DFT-r2SCAN run on Nb3Ta3Sb2 in Pmm2 finished: ε′(633 nm) = 6.3, imaginary part of the dielectric function at 633 nm = 25
DFT-r2SCAN run on Sn2IrLa2 in C2/m finished: per-atom electron population of the occupied La(5d) states = 2.1, barycentre of the filled part of the La 5d band referenced to the Fermi energy = -2.03 eV, per-atom electron population of the occupied La(4f) states = 0.2, barycentre of the filled part of the La 4f band referenced to the Fermi energy = -1.49 eV, per-atom electron population of the occupied Ir(5d) states = 8.1, barycentre of the filled part of the Ir 5d band referenced to the Fermi energy = -2.33 eV
HSE06, with r²SCAN's spin-orbit correction run on Rb2S in Pnma finished: computed energy gap of the photodiode's absorbing layer = 3.12 eV
DFT-r2SCAN run on Al3Zn4AuY2 in P-4m2 finished: CIE L* = 77, redness (a*) = -1, b* coordinate in CIELAB colour space = 2, C* (CIELAB color) = 2
PBEsol0+SOC run on Cd2RbCsP2 in P4mm, +1.6% biaxial strain in (001), no Poisson relaxation finished: frequency of the lowest Γ-point optical mode (negative values denote imaginary frequencies) = 61.44 1/cm
DFT-r2SCAN run on Ru2AlP in Cmcm finished: mean atomic volume = 13.4 Å3/atom
DFT-r2SCAN run on Lu2YK3Te6 in C2/m finished: ρ_calc = 5.245 g/cm^3, average nearest-neighbour interatomic distance = 3.168 angstrom, unit-cell parameter a = 7.692 angstrom, lattice parameter b = 13.32 angstrom, lattice parameter c = 8.559 angstrom, conventional-cell β = 107.4 degrees
DFT-PBEsol run on chalcopyrite CuBSe2, uniaxial [110] strain of +3% finished: frequency of the lowest Γ-point optical mode (negative values denote imaginary frequencies) = 70.34 1/cm
DFT-r2SCAN run on Al40O60 glass, Pt_i, site average (remark: the same calculation in HSE06 failed its lab check; a learned potential made the glass) finished: (3+/2+) triple donor level above the valence band = -0.52 eV, (2+/+) double donor level above the valence band = 1.29 eV, (+/0) donor level above the valence band = 1.35 eV, (0/-) acceptor level above the valence band = 3.79 eV, (2+/0) transition level above the valence band = 1.32 eV
r²SCAN with the coupling to phonons run on Cd3Ni2La2 in Cmmm finished: Sommerfeld constant from r2SCAN with any spin-orbit coupling correction included = 16.17 mJ/(mol K²)
DFT-r2SCAN run on MgAgZn in Imma finished: electronic density of states at the Fermi level N(EF) = 0.25 per eV per atom
r²SCAN+U+rVV10 run on MoRb2Br5Cl in Fmm2 finished: effective electron mass in the a direction = 0.90 m0, electron effective mass along c = 0.94 m0
DFT-r2SCAN run on BiLaBa2O6 in P21/c finished: EFG Vzz (Ba) = -7.36 ×10²¹ V/m², Ba quadrupolar asymmetry parameter ηQ = 0.16, magnitude of the Ba quadrupole coupling constant = 42.0 MHz, highest Ba NQR frequency = 21.1 MHz, EFG Vzz (La) = -2.53 ×10²¹ V/m², La quadrupolar asymmetry parameter ηQ = 0.79
PET-OMat-S (machine-learned potential) run on Y4BNS2 in P2/m finished: frequency of the lowest Γ-point optical mode (negative values denote imaginary frequencies) = 102.0 1/cm
DFT-r2SCAN run on Fe4MnHf (100) in F-43m finished: surface energy σ = 2.35 J/m2
DFT-r2SCAN run on BaIrCuZn in R3m finished: magnitude of the Cu quadrupole coupling constant = 38.0 MHz, highest Cu NQR frequency = 19.0 MHz, EFG Vzz (Zn) = 10.2 ×10²¹ V/m², Zn quadrupolar asymmetry parameter ηQ = 0.00, magnitude of the Zn quadrupole coupling constant = 30.1 MHz, highest Zn NQR frequency = 9.04 MHz
DFT-r2SCAN run on V3SiC in Cmcm finished: rms displacement of C along the a axis at 298 K = 0.060 angstrom, rms vibrational amplitude of C in the b direction at 298 K = 0.062 angstrom, r.m.s. amplitude of thermal vibration of C along the c-axis at T = 298 K = 0.061 angstrom
r²SCAN with HSE06 band edges run on Ba3Sn2O7 in I4/mmm, Ba on Sn's site (remark: further charges may be stable) finished: (2+/+) double donor level below the conduction band = 2.63 eV, (-/2-) double acceptor level above the valence band = 1.93 eV, (-/2-) double acceptor level below the conduction band = 1.61 eV
r²SCAN shifted to the HSE06 gap run on IrNaK2F6 in Fm-3m finished: long-wavelength refractive index = 1.50, high-frequency dielectric constant = 2.26, refractive index at 589 nm = 1.51, Abbe value = 78, lowest photon energy with direct absorption coefficient α_dir ≥ 1 μm⁻¹ = 5.09 eV, computed excess of the optical onset over the energy gap = 0.45 eV
r²SCAN+U+rVV10 run on FeC4O4·2H2O in R-3 finished: F_vib(50 K) = 165 meV/atom, F_vib(100 K) = 163 meV/atom, F_vib(200 K) = 156 meV/atom, F_vib(298 K) = 144 meV/atom, F_vib(600 K) = 83 meV/atom, F_vib(1000 K) = -41 meV/atom
DFT-r2SCAN run on AuMgP in P3m1 finished: Au 5d partial density of states at the Fermi level per eV per Au atom = 0.057, P 3p partial density of states at the Fermi level per eV per P atom = 0.15
DFT-r2SCAN run on InZn2La2 in Cmmm finished: G-modulus = 24.5 GPa, Young's modulus = 63.6 GPa, Poisson's ratio (μ) = 0.30, ρ_calc = 6.71 g/cm^3, bulk modulus (K) = 50.5 GPa, universal elastic anisotropy index = 1.3
r²SCAN+D3(BJ) run on Nb2PdS6 in C2/m, Cl_S (site 1 of 3), Cl doping level: 16.7% finished: density of states N(E) averaged over approximately EF ± 0.4 eV = 0.324 states/eV per atom
DFT-r2SCAN run on Ga4Pt6Y in P-6m2 finished: EFG Vzz (Y) = -5.60 ×10²¹ V/m², Y quadrupolar asymmetry parameter ηQ = 0.00
DFT-r2SCAN run on CaAgAl4 in C2/m finished: Ca 3d partial density of states at the Fermi level per eV per Ca atom = 0.37, Ag 4d partial density of states at the Fermi level per eV per Ag atom = 0.065, Al 3p partial density of states at the Fermi level per eV per Al atom = 0.34
DFT-PBEsol run on PbCs2Se2O8 in R-3m finished: me* = 0.64 m0
DFT-HSE06 run on Na2SeO4 in Fddd finished: computed minimum direct energy gap = 5.72 eV, computed energy gap including spin-orbit interaction = 5.65 eV
r²SCAN+rVV10 run on Fm-3m Pd(111) deposited on P-3m1 La2O2S(0001), lattice match 2 (remark: this method failed a lab check: work of separation) finished: interfacial work of separation = 1.38 J/m2
DFT-PBEsol run on Ga3Pd2Sc3Si in P-62m finished: ρ_calc = 6.367 g/cm^3, average nearest-neighbour interatomic distance = 2.655 angstrom, unit-cell parameter a = 7.078 angstrom, lattice parameter c = 3.516 angstrom, average of the 4 shortest interatomic distances from the Ga site = 2.605 angstrom
DFT-r2SCAN run on Co3Mn in P4/mmm finished: G-modulus = 103 GPa, Young's modulus = 259 GPa, Poisson's ratio (μ) = 0.25, ρ_calc = 8.30 g/cm^3, bulk modulus (K) = 175 GPa, universal elastic anisotropy index = 1.1
r²SCAN+U run on CrMoF6 in R-3, at 600 K finished: lattice thermal conductivity along the a axis = 4.6 W/m-K, lattice thermal conductivity along [010] = 4.6 W/m-K, lattice part of the thermal conductivity along c = 6.7 W/m-K
DFT-r2SCAN run on MgCa5S6 in C2/m, for T = 600 K finished: phonon frequency below which 50% of the heat is carried = 82 1/cm, phonon frequency below which 90% of the heat is carried = 210 1/cm